Computed values

Compound; Space group; Method; Remark; Result
CsNbN₂ (cesium niobium nitride); Fd-3m; r2SCAN; doubtful: two programs disagree under PBEsol; absorption index k at 589 nm 0.188
Pb₂GeS₄; P2₁/c; HSE06; -; "ion-clamped dielectric constant 7.20; index of refraction (n) 2.68; refractive index anisotropy (Δn) 0.200; below-gap reflectance 0.209; αe 28.7 Å³ per formula unit"
Ti3AlN; Cmcm; PBEsol; -; E_form -1.1 eV per atom
K2LiAlH6; R-3m; HSE06; -; calculated band-gap energy 3.7 eV